First-principles data

r2SCAN+rVV10 predicts that NaSn2As2 (R-3m, rhombohedral) has a volume of the unit cell (hexagonal axes, Z = 3) of 381.8 Å³.
r2SCAN+rVV10 predicts that PtTeS (C2/m, monoclinic) has a volume of the unit cell of 259.4 Å³, a number of atoms in the cell of 12 and a volume per atom of 21.62 Å³.
vdW-DF-cx predicts that Mg2Cd2ZnS5 (Imm2, orthorhombic) has a volume of the unit cell of 458.1 Å³ and a number of formula units Z of 2.
r²SCAN gives RbBS3 (P2_1/c, monoclinic) a volume of the unit cell of 478.6 Å³ and a number of atoms in the cell of 20.
r²SCAN predicts that MgAu6Zn5 (Immm, orthorhombic) has a volume of the unit cell (24 atoms) of 381.4 Å³.
r²SCAN gives Ca3PdZn8 (R-3m) a volume of the unit cell (hexagonal axes) of 652.3 Å³ and a number of formula units Z of 3.
r²SCAN predicts that Ni2B (I4/mcm) has a volume of the unit cell of 102.3 Å³ and a number of atoms in the cell of 12.
r2SCAN+rVV10 gives NaMgAs (R-3m, rhombohedral) a volume of the unit cell (hexagonal axes) of 413.6 Å³ and a number of formula units Z of 6.